DFT results

With RPA on RPBE's orbitals, for r2SCAN's lowest face, we obtain for RhPdO2 delafossite a RPA surface energy of 1.42 J m-2.